First-principles data

We ran LDA on Ag₂CoSc₃ [Cmmm, #65] (+2.4% isotropic strain within the (001) plane) and found that its volume is 17.4 Å3/atom.
When OsB2 on Si(111) is calculated with r2SCAN, the specific interface energy γi is 1.28 J/m^2.
When Zr2Co2Pt [P4/mbm] is calculated with r2SCAN, the magnetisation μ0M is 0.21 T and the electron spin polarisation at εF is 10 %.
We ran r2SCAN on Ti3WIr2 [P4/mmm] and found that its density of states at the Fermi level with spin-orbit coupling is 0.63 per eV per atom and its SOC-corrected cohesive energy is 6.39 eV per atom.
When TiMgB₄ [P6/mmm, #191] is calculated with r2SCAN, the DOS at the Fermi level is 0.13 per eV per atom.
We ran r2SCAN+rVV10 on Hf-Si-O-N glass (cation ratio Hf:Si = 79:21, N/(N+O) = 0.07) (remark: a learned potential made the glass) and found that its Cahill-Pohl lower limit to the thermal conductivity at room temperature is 0.94 W/m·K, its high-temperature limit of the Cahill-Pohl minimum thermal conductivity is 1.1 W/m·K, its P-wave velocity VP is 4.89 km/s and its transverse sound velocity is 2.61 km/s.
We ran r2SCAN on NpAs₂ (neptunium diarsenide) [P4/nmm, #129] and found that its intraband plasma frequency is 4.11 eV, its Fermi velocity vF (rms) is 6.22 ×10⁵ m/s, its electrical resistivity times electron MFP is 21.0 ×10⁻¹⁶ Ω m², its minimum plasma frequency is 0.98 eV, its maximum plasma frequency is 4.99 eV and its ρ0λ along the best axis is 14.6 ×10⁻¹⁶ Ω m².
We ran r2SCAN on the (101̄0) facet of Pb₃La₅ [P6₃/mcm, #193] (outermost layer Pb, subsurface La) and found that its mean in-plane tensile surface stress is 1.1 N/m.
When PdS₆I₂ [P1̄, #2] is calculated with r2SCAN+rVV10, the ΔE(VB1–VB2) is 0.35 eV.
When AgTiZr [I4mm, #107] (under uniaxial strain of -1% in the [100] direction) is calculated with PBEsol, the lowest zone-center optical phonon frequency (negative if imaginary) is 124.3 cm⁻¹.
When VZrBr₆ [P3̄1m, #162] is calculated with r2SCAN+D3(BJ), the ρ is 4.271 g/cm³, the average nearest-neighbor distance is 2.615 Å, the length of lattice vector a is 6.630 Å, the lattice constant c is 6.349 Å and the mean bond length between the Zr site and its 6 nearest neighbours is 2.637 Å.
Experimentally, BeF2 (amorphous, glass) has a density of 1.982 g/cm³. Experimentally, BeF2 (β-cristobalite, Fd-3m) has a cohesive energy of 359.4 kcal/mol. We ran r2SCAN+rVV10 on BeF2 [P42/nmc] and found that its ρ is 2.84 g/cm³, its E_compound − E_competing phases is 87 meV/atom and its E_coh is 5.32 eV per atom.
We ran r2SCAN+U on BaFe2Nb2O9 [Fmm2] and found that its average Bader charge of Ba is 1.58 e, its average Bader charge of Fe is 1.88 e, its average Bader charge of Nb is 2.90 e and its average Bader charge of O is -1.24 e.
We ran HSE06+SOC on hole-type charge carriers in VCuK₂Se₄ [Fddd, #70] and found that its Seebeck coefficient at 900 K and a carrier concentration of 1e+18 cm⁻³ is 754 uV/K, its Seebeck coefficient at 900 K and a carrier concentration of 1e+19 cm⁻³ is 556 uV/K, its Seebeck coefficient at 900 K and a carrier concentration of 1e+20 cm⁻³ is 358 uV/K and its Seebeck coefficient at 900 K and a carrier concentration of 1e+21 cm⁻³ is 172 uV/K.
We ran r2SCAN+SOC on Mn₂Si₂O₇ [C2/m, #12] and found that its MCA constant is 1.73 MJ/m³ and its magnetic anisotropy energy (MAE) is 0.66 meV per magnetic atom.
When InAsTe₃ [P2₁/m, #11] is calculated with GW (G0W0@HSE06), the calculated energy band gap is 0.12 eV.